Simulation summary

Crystal, Symmetry, Functional, Remark, Formation enthalpy [eV atom⁻¹]
Ir3RhSn2, Pmn21, PET-MAD-S 1.6 (machine-learned potential), -, -0.07
Cu4NiAg, Amm2, vdW-DF-cx, doubtful: it includes the strain energy of another functional's geometry, 0.09
Sc6ZnS5, C2/m, DFT (r2SCAN), -, -1.81
Cu2SrO3, Pmmn, hybrid DFT (HSE06), doubtful: it includes the strain energy of another functional's geometry, -1.29
AlAuZr, P63mc, PET-OMat-S (machine-learned potential), -, -0.65
L12 Rh3Ti, -, DFT (r2SCAN), -, -0.67
ordered Nb0.375Ta0.625, P4/mmm, BLYP, doubtful: it includes the strain energy of another functional's geometry, 0.02
CuLaOTe, P4/nmm, PBE+D3, -, -1.90